Calculated properties

crystal & symmetry & case & functional & remark & result & measured \\
\hline
CaMgAgLa & No. 216 & - & r2SCAN meta-GGA & - & K$_0$ 38 GPa & - \\
InAlP2Se8 & P222 & - & r2SCAN+rVV10 & - & CBM effective mass 3.10 m_e & - \\
MgSnTe$_2$ & No. 156 & - & r2SCAN+rVV10 shifted to the HSE06 gap & - & n(E ⊥ c) at 589 nm 4.11; real part of the refractive index for E ∥ c at 589 nm 3.68 & - \\
Sr$_4$ZrPb$_3$O$_{12}$ & No. 2 & +1.6% biaxial strain parallel to (010), zero out-of-plane strain & HISS & - & calculated bandgap 2.5 eV & - \\
LaFe$_2$Si & No. 194 & - & LAK & - & total magnetic moment per atom 1.1 Bohr magnetons per atom & - \\
C$_{21}$H$_{24}$O$_{11}$ & No. 1 & - & r2SCAN+rVV10 & - & formation energy from the elements -0.4 eV atom⁻¹ & - \\
Co$_2$PtAl$_3$ & No. 123 & - & rev-vdW-DF2 & - & K$_0$ 188 GPa & - \\
hexagonal close-packed palladium & - & - & r2SCAN meta-GGA & - & logarithmic derivative of the magnetic moment with respect to volume 0.17; B 181 GPa & Pd (Fm-3m): bulk modulus 195 GPa \\
Ba5SrIn6 & Immm & - & r2SCAN meta-GGA & metallic, and in good metals electrons carry most of the heat & B/G 1.56; compressional wave velocity 2.89 km/s; sound velocity v$_T$ (shear mode) 1.70 km/s; average speed of sound 1.88 km/s; characteristic Debye temperature Θ 166 K; amorphous limit of the lattice thermal conductivity 0.31 W/mK & - \\
Sr2Ca2S3O & Imm2 & - & HSE06 hybrid DFT & - & calculated bandgap 3.6 eV & - \\
SrBi2Se4 & Cmcm & - & r2SCAN shifted to the HSE06 gap + spin-orbit coupling & - & calculated blueshift of the absorption onset from the bandgap 0.24 eV; threshold energy for direct absorption of 10 per micrometer 1.48 eV; direct-transition absorption coefficient α(589 nm) 36 per μm; theoretical maximum power conversion efficiency of a 0.5 μm thick solar cell from direct absorption 9.6 % & - \\
SrCa$_2$Cu$_6$ & No. 191 & - & r2SCAN meta-GGA & metallic, and in good metals electrons carry most of the heat & B/G 2.26; compressional wave velocity 4.21 km/s; sound velocity v$_T$ (shear mode) 2.22 km/s; average speed of sound 2.48 km/s; characteristic Debye temperature Θ 271 K; amorphous limit of the lattice thermal conductivity 0.65 W/mK & - \\
NbSiB & No. 63 & - & DFT (PBEsol) & - & cell volume per atom 12 Å³/atom & - \\
NaH$_2$PO$_2$ & No. 12 & - & r2SCAN+rVV10 & - & effective electron mass in the b direction 0.62 m_e; electron effective mass at 5° from the normal to the ab plane 1.1 m_e; electron effective mass at 5° from the a axis 5.5 m_e & - \\
BaCaCdAs$_2$ & No. 36 & - & M11 & - & calculated bandgap 5.6 eV & - \\
ScAl$_6$GaN$_8$ & No. 156 & - & DFT (PBEsol) & - & K$_0$ 190 GPa & - \\
La$_2$MgPd$_4$P$_3$ & No. 115 & - & r2SCAN meta-GGA & - & elastic shear modulus 38.0 GPa; Young modulus 103 GPa; ν 0.35; ρ 7.37 g cm⁻³; B 114 GPa; elastic anisotropy (universal index) 0.80 & - \\
InAlIrO$_6$ & No. 163 & - & r2SCAN meta-GGA & - & V$_{zz}$(In) -1.82 ×10²¹ V/m²; η of the EFG at In 0.43; modulus of the indium nuclear quadrupole coupling e²Qq/h 34.0 MHz; highest-frequency In NQR line 5.58 MHz; V$_{zz}$(Al) 0.37 ×10²¹ V/m²; η of the EFG at Al 0.11 & - \\
Na$_2$TlInBr$_4$ & No. 10 & [100] axis strained by +3%, remaining dimensions unchanged & N12-SX & - & calculated bandgap 3.5 eV & - \\
olivine-type Mg$_2$SiS$_4$ & No. 62 & V$_{S}$, crystallographic site 8d, x/a = 0.17, y/b = 0.52, z/c = 0.25 & r2SCAN with HSE06 band edges & further charges may be stable & zero-phonon line for electron capture in charge state +1 2.30 eV; mean phonon energy ħω for electron capture at q = +1 40 meV & - \\
glassy Sn$_{0.77}$Zn$_{0.13}$W$_{0.1}$O$_{1.97}$ & - & - & r2SCAN meta-GGA & a learned potential made the glass & ε$_s$ 14.672 & - \\
Al$_2$BiSb & No. 122 & Mg$_{Al}$, at the chemical potential limit most favorable to the defect & r2SCAN+rVV10 with HSE06 band edges & - & E$_{form}$ (E$_F$ at midgap) 0.31 eV & - \\
YIr$_2$B$_2$C & No. 139 & - & r2SCAN meta-GGA & - & K$_0$ 242 GPa & - \\
Ta$_2$Mn$_2$FeAl & No. 63 & - & PBEsol+DMFT & - & largest lasting magnetic moment of any d shell in the paramagnetic regime 0.954 μ_B; maximum short-time (τ = 0) d-shell moment 2.183 μ_B; quasiparticle mass enhancement 1/Z 2.218 & - \\
pyrite-type magnesium difluoride & - & - & r2SCAN meta-GGA & - & electron Fröhlich parameter α$_e$ 4.24; binding energy of the electron polaron 264 meV; electron effective mass including polaronic renormalisation 1.4 m_e; Frohlich coupling strength for holes 13.6; average LO phonon energy 58 meV & - \\
Ho$_5$Pt$_3$ & No. 193 & - & r2SCAN meta-GGA & - & mean Bader effective charge Q$_B$ of Ho 1.35 e; mean Bader effective charge Q$_B$ of Pt -2.21 e & - \\
TiAu$_3$Zn$_2$ & No. 123 & Mg$_{Zn}$, sublattice concentration 1/8 & r2SCAN meta-GGA & - & unit-cell parameter a 3.075 Å; c-axis length 10.29 Å; average of the 14 shortest interatomic distances from the doping site 2.952 Å; relative variation of the volume per atom 0.881 % & - \\
TlPaCl$_6$ & No. 148 & - & r2SCAN+rVV10 & - & number of 3p electrons per chlorine atom in filled states 5.2; barycentre of the filled part of the Cl 3p band referenced to the valence band edge E$_v$ -1.64 eV & - \\
Ba$_3$Sr$_2$Sb$_3$ & No. 193 & - & r2SCAN+rVV10 & - & N$_v$ at 300 K 1.1e+20 per cm³; splitting between the top valence band and the next same-spin band 0.00 eV & - \\
Li$_2$TlPO$_4$ & No. 121 & - & r2SCAN meta-GGA & - & static dielectric constant ε$_0$ 13 & - \\
AlAs & F-43m & Sb migration by the interstitial mechanism, zinc-blende, charge +1 & HSE06 hybrid DFT & - & ΔE$_m$ for 3D migration 1.00 eV & - \\
BaAgAs & No. 194 & V$_{Ba}$ & r2SCAN+rVV10 with HSE06 band edges & - & charge-state transition level (0/-) referenced to the VBM 0.01 eV; charge-state transition level (0/-) under the CBM 0.68 eV; charge-state transition level (-/2-) referenced to the VBM 0.02 eV; charge-state transition level (-/2-) under the CBM 0.67 eV & - \\